Crystal; Symmetry; Method; Remark; Cell volume V [Å³]; Number of atoms in the cell
cubic MoCo; #221; MACE-MPA-0 (machine-learned potential); not the ground state; 26.50; 2